RhFe₆Si in P4/mmm / r2SCAN meta-GGA / volume-normalized absorption cross section of a small nanosphere in water (400–700 nm): 15 μm²/μm³ / volume-normalized absorption cross section of a small nanosphere in water (700–1350 nm): 4.2 μm²/μm³
Al₂SrSb₂O₇ in R32 / r2SCAN meta-GGA / Sr-projected mean phonon frequency: 118 cm⁻¹ / Al-projected mean phonon frequency: 483 cm⁻¹ / Sb-projected mean phonon frequency: 167 cm⁻¹ / O-projected mean phonon frequency: 448 cm⁻¹
AlGa₄Ir₅ in P4/mmm / r2SCAN meta-GGA / worst-axis ρ0λ: 19.7 ×10⁻¹⁶ Ω m²
TlCs₂Sb₂Cl₉ in P-3m1 / r2SCAN+rVV10 / mean Cs Bader volume: 37.4 Å3 / mean Tl Bader volume: 36.2 Å3 / mean Sb Bader volume: 17.9 Å3 / mean Cl Bader volume: 32.2 Å3
InGeNbO6 in P42nm, at 300 K / r2SCAN meta-GGA / median MFP of heat-carrying phonons: 46 nm / median group velocity vg of the heat carriers: 3.5 km s⁻¹ / median relaxation time of heat-carrying phonons: 11 ps
Ir₂RhFe in Pmm2 / r2SCAN meta-GGA / plasma energy: 4.78 eV / root-mean-square Fermi velocity: 3.57 ×10⁵ m/s / interconnect figure of merit ρλ: 9.06 ×10⁻¹⁶ Ω m² / smallest principal plasma frequency: 2.96 eV / maximum plasma frequency: 6.53 eV / product of bulk resistivity and mean free path (ρ0λ) along the optimal axis: 5.56 ×10⁻¹⁶ Ω m²
AuY₃O₆ in P-1, electrons in the conduction band / HSE06 + SOC / 300 K Seebeck coefficient when doped to 1e+18 carriers per cubic centimeter: -647 μV/K / 300 K Seebeck coefficient when doped to 1e+19 carriers per cubic centimeter: -449 μV/K / 300 K Seebeck coefficient when doped to 1e+20 carriers per cubic centimeter: -253 μV/K / 300 K Seebeck coefficient when doped to 1e+21 carriers per cubic centimeter: -74 μV/K
NaBiSe2 in R-3m / r2SCAN+rVV10 / average QTAIM charge of Na: 0.85 e / average QTAIM charge of Bi: 1.19 e / average QTAIM charge of Se: -1.02 e